DFT results

Within PBEsol+DMFT, Fe3CoN4 [No. 215] (+1% (001) biaxial strain) is found to have a γ of 13.880 mJ/(mol K²).
Pd6Se [R-3m] was studied in PBEsol+DMFT, where its γ equals 17.584 mJ/(mol K²).